Task: estimate the r2SCAN result for URhGa₅ (#123).
Answer: density 9.05 g/cm³, energy above competing phases -35 meV/atom, cohesive energy 4.13 eV/atom and states at Fermi level 0.38 per eV per atom